Simulation summary

trigonal BaBiTaO6 (space group P-31c, trigonal) by r²SCAN → nearest neighbours (Ta–O) 2.00 Å, nearest neighbours (Bi–O) 2.11 Å, nearest neighbours (Ba–O) 2.74 Å
triclinic Mn3TiO6 (space group P1, triclinic) by r2SCAN+U → nearest neighbours (Ti–O) 1.86 Å, nearest neighbours (Mn–O) 1.88 Å
tetragonal Sr2AuZn4Sn3 (space group P-4m2, tetragonal) by r²SCAN → nearest neighbours (Zn–Sn) 2.65 Å, nearest neighbours (Au–Zn) 2.70 Å, nearest neighbours (Sr–Zn) 3.44 Å
triclinic C12H12O3 (space group P-1, triclinic) by r2SCAN+rVV10 → nearest neighbours (H–O) 0.98 Å, nearest neighbours (C–H) 1.08 Å, nearest neighbours (C–O) 1.23 Å, nearest neighbours (C–C) 1.35 Å